Calculated properties

Within r2SCAN meta-GGA, Gd4Al4O11 (Pm) is found to have a total spin moment of 0.00 μB/formula unit.
Within r2SCAN+rVV10, CsNbMoTcS₃ (P2₁/m) is found to have a total spin moment of 0.00 μB/formula unit.
Cs₄Te₃O₉ (C2) was studied in HSE06 hybrid DFT, where its total spin moment equals 0.00 μB/formula unit.
Within HSE06 hybrid DFT, CaSnF₄ (P4/mmm) is found to have a total spin moment of 0.00 μB/formula unit.
Cu2RuO5 (C2/c) was studied in r2SCAN meta-GGA, where its total spin moment equals 0.00 μB/formula unit.
Within r2SCAN meta-GGA, ScCuCd₂ (I4/mmm) is found to have a total spin moment of 0.00 μB/formula unit.
Within r2SCAN+U, CoSnF₈ (C2) (remark: the magnetic order is undecided) is found to have a total spin moment of 1.0 μB/formula unit.
MgTi₂CN₂ (P3̄m1) was studied in DFT (PBEsol), where its total spin moment equals 0.00 μB/formula unit.
Within r2SCAN meta-GGA, Ir₂GeSi (Pmc2₁) is found to have a total spin moment of 0.00 μB/formula unit.
Within r2SCAN meta-GGA, GdAl₄ (I4/mmm) is found to have a total spin moment of 0.00 μB/formula unit.
Within r2SCAN meta-GGA, LiHg2Tl (Fm-3m) is found to have a total spin moment of 0.00 μB/formula unit.
ScRh₄Al₈ (I4/mmm) was studied in DFT (PBE), where its total spin moment equals 0.00 μB/formula unit.
Within r2SCANh, HgZr₂O₄F₂ (Imm2) is found to have a total spin moment of 0.00 μB/formula unit.
La₂MoO₆ (Ccce) was studied in r2SCAN+rVV10, where its total spin moment equals 0.00 μB/formula unit.
Within r2SCAN+rVV10, NaPu2Br6 (R3) is found to have a total spin moment of 11.00 μB/formula unit.
Within r2SCAN meta-GGA, Ti₅MoN₆ (P6₃/mmc) is found to have a total spin moment of 0.00 μB/formula unit.
Co₆GeSi (P4/mmm) was studied in RPBE, where its total spin moment equals 6.18 μB/formula unit.
NiAlAsSe (P3̄m1) was studied in r2SCAN+rVV10, where its total spin moment equals 0.00 μB/formula unit.
Ag₂MgO₄ (I4₁/a) was studied in r2SCAN meta-GGA, where its total spin moment equals 0.00 μB/formula unit.
Within HSEsol, Sr₄Th₃Sn₂As₈ (P3̄m1) is found to have a total spin moment of 0.00 μB/formula unit.
MnGa₄ (Pnnm) was studied in WC (remark: not the ground state), where its total spin moment equals 3.18 μB/formula unit.
Within DFT (PBEsol), MoCu₂Al (F4̄3m) (remark: another spin order may be lower) is found to have a total spin moment of 1.02 μB/formula unit.
Within r2SCAN+rVV10, Cs₂ZnInCl₅ (I4/mcm) is found to have a total spin moment of 0.00 μB/formula unit.
TlMnO3 (Pnma) was studied in r2SCAN+U, where its total spin moment equals 3.97 μB/formula unit.